First-principles data

HSE06 predicts that Ba2CaAs2 [#14] has a computed electronic band gap of 2.09 eV.
r2SCAN+rVV10 predicts that C24H20Cd2Cl2N12O2 [#2] has a mean Bader basin volume V_Bader of Cd of 15.9 Å3, a mean Bader basin volume V_Bader of C of 10.1 Å3, a mean Bader basin volume V_Bader of O of 22.7 Å3, a mean Bader basin volume V_Bader of N of 14.2 Å3, a mean Bader basin volume V_Bader of H of 5.4 Å3 and a mean Bader basin volume V_Bader of Cl of 35.5 Å3.
r2SCAN gives SrRh2Ga [#166] an unscreened free-carrier plasma energy ħω_p of 3.13 eV, a minimum unscreened ħω_p over polarizations of 3.04 eV, an energy of the lowest plasmon mode of 11.93 eV, a −ε′/ε″ (633 nm) of 0.44, a total solar absorptance of an opaque surface of 38 % and a luminous transmittance T_lum for a 10 nm thin film of 28 %.
PBEsol predicts that BaGeAs [#187] has a wavenumber of the lowest-lying optical phonon at the Brillouin zone centre (negative if imaginary) of 89.57 cm-1, an e-ph resistivity at 300 K (I ∥ ab) of 43.66 uOhm cm, a c-axis resistivity due to electron-phonon scattering at 300 K of 69.07 uOhm cm, an electron-phonon coupling constant λ of 0.916 and a conduction-electron mean free path at 300 K of 3.715 nm.
r2SCAN+rVV10 gives a film of NbAs(101) on ε-GaSe(0001) (remark: this method failed a lab check: work of separation) an ideal work of separation (W_sep) of 0.41 J/m2.
r2SCAN gives Cu3VTeS3 [#160] (remark: signs depend on the cell's orientation) a Pockels tensor component r13 (electronic part) of 1.29 pm/V, a Pockels tensor component r33 (electronic part) of 0.76 pm/V, a Pockels tensor component r51 (electronic part) of 1.24 pm/V and a Pockels tensor component r22 (electronic part) of 0.25 pm/V.
r2SCAN shifted to the HSE06 gap + SOC gives La5AgTe8 [#82] a computed absorption onset energy minus bandgap of 0.29 eV, a direct optical absorption onset E_onset at 10 μm⁻¹ of 2.04 eV, a direct absorption coefficient at 589 nm of 13 per μm and a η_max of an ideal 0.5 μm thick solar cell (direct transitions only) of 26.4 %.
r2SCAN gives Sc3Se4 [C2/m] a stiffness coefficient c46 of -4.6 GPa.